First-principles data

r²SCAN+rVV10 predicts that In2Se3-oct on SiH (remark: unreliable, as it has next to no gap) has an areal binding energy of 8.30 meV/Å², a van der Waals gap of 2.716 Å and a dipole-induced potential step at the interface of 0.205 eV.
GGA-PBEsol gives KBaBi in F-43m a lowest zone-center optical phonon frequency (negative if imaginary) of 80.00 1/cm and an optical anisotropy Δn (ne − no) of 0.000.